## CsMnCl3 [Pm-3m]
GGA-PBEsol results
width W of the frontier d bands: 2.19 eV
strongest hopping in the frontier d bands: 0.302 eV
spread of the frontier d orbitals' levels: 0.62 eV

## Ba3Mn2O8 [R-3m, rhombohedral]
GGA-PBEsol results
width W of the frontier d bands: 0.55 eV
strongest hopping in the frontier d bands: 0.059 eV
spread of the frontier d orbitals' levels: 0.00 eV